Calculated properties

NbW3S2Se6 in Imm2; rev-vdW-DF2; density of states within about 0.4 eV of the Fermi energy: 0.347 states/eV per atom
niobium platinum sulfide (NbPtS4) in P-3m1; r²SCAN+D3(BJ); density of states within about 0.4 eV of the Fermi energy: 0.304 states/eV per atom
V2MoPd intermetallic in P4/nmm; r²SCAN-L (remark: doubtful: the average over energy may be far from the value at the Fermi level itself, and can even change the other way); density of states within about 0.4 eV of the Fermi energy: 0.856 states/eV per atom
RuRhPt6 intermetallic in P4/mmm, neutral ruthenium-on-rhodium antisite, 32-atom cell; HSE; density of states within about 0.4 eV of the Fermi energy: 1.035 states/eV per atom
SrPd4Al8 in C2/m; HSE; density of states within about 0.4 eV of the Fermi energy: 0.236 states/eV per atom
antiperovskite Sc3InC; LDA; density of states within about 0.4 eV of the Fermi energy: 0.356 states/eV per atom
Ba2Au intermetallic in P-3m1; r²SCAN; density of states within about 0.4 eV of the Fermi energy: 0.859 states/eV per atom
zirconium cobalt germanide (Zr4Co7Ge6) in Im-3m, nickel substitutional on germanium, 1 in 12; LDA; density of states within about 0.4 eV of the Fermi energy: 0.599 states/eV per atom
MgTa3Fe8 intermetallic in P3m1, neutral magnesium-on-tantalum antisite (next to 12 Fe, 1 Mg and 3 Ta), 36-atom cell; GGA-PBEsol (remark: doubtful: the cells may be in different spin or electronic states, so their differences needn't come from the stated change); density of states within about 0.4 eV of the Fermi energy: 1.073 states/eV per atom; spin polarization ratio near the Fermi energy: -4.24 %; net spin magnetic moment per cell: 27.24 μB; maximum spin magnetic moment on a single atom: 1.466 μB
Zr6AuBi2 intermetallic in P31m, niobium substitutional on zirconium (11-fold site), 1 in 18; WC; density of states within about 0.4 eV of the Fermi energy: 0.748 states/eV per atom
MoVS3Se in Cm; LDA; density of states within about 0.4 eV of the Fermi energy: 0.545 states/eV per atom
Nb4FeCu intermetallic in P4/nbm, 1 + 1 superlattice; r²SCAN; density of states within about 0.4 eV of the Fermi energy: 0.989 states/eV per atom